Calculated properties

Within MACE-MPA-0 (machine-learned potential), GaInB3As5 in Cm is found to have a Hill shear modulus of 30.49 GPa, a modulus of elasticity (Hill average) of 80.80 GPa, a maximum phonon frequency at Γ (simulation cell) of 425.5 1/cm, a mixing energy relative to GaB4As5 and GaIn4As5 in the Cm structure of 120.8 meV per atom, a ν (Hill average) of 0.325 and an empirically predicted hardness H_V of 4.604 GPa.